First-principles data

[DFT-PBEsol] NiPtGeSi (Pmn2₁, #31): unit-cell volume (Z = 2) = 112.7 Å³